Simulation summary

At the r²SCAN+rVV10 level, Na2CeThTe4 [P2/m] shows a ⟨q_Bader⟩(Na) of 0.85 e, a ⟨q_Bader⟩(Ce) of 1.62 e, a ⟨q_Bader⟩(Th) of 1.92 e and a ⟨q_Bader⟩(Te) of -1.31 e.

According to HSE06, Ba₂ThS₄ [Pbam] has a theoretical band gap of 3.38 eV.

At the vdW-DF2 level, a Mo-on-vanadium substitution (Mo_V) in Cr3Si-type V₃Ni (site fraction 1/24) (remark: doubtful: it includes the strain energy of another functional's geometry) shows a ΔE_sub of 0.34 eV.

According to r2SCAN, Li₂CuRhF₈ [Cmmm] has a saturation magnetic polarisation Js of 0.18 T and a spin polarization ratio at the Fermi level of -100 %.